{"formula": "GaAs:Be ([Be] = 10^17.8 cm⁻³, growth temperature 850 °C, anion share 0.58)", "xc": "r2SCAN", "log10 of the free hole concentration p in cm⁻³": 17.75, "acceptor transition level relative to the VBM [eV]": 0.0202, "decimal logarithm of the solubility in atoms per cubic centimetre": 20.75, "supersaturation Δμ [eV]": -1.36}